{"compound": "P21/c Ba3As14(001) deposited on P2/c magnesium tungstate (010)", "method": "r²SCAN+rVV10", "work of separation per unit area [J/m^2]": 0.21, "minimum distance across the interface d_min [Å]": 2.87, "interface dipole [eV]": -0.44}
{"compound": "I-42m V3S(110) deposited on I-42d silver indium telluride (001)", "method": "r²SCAN+rVV10", "remark": "this method failed a lab check: work of separation", "work of separation per unit area [J/m^2]": 1.62}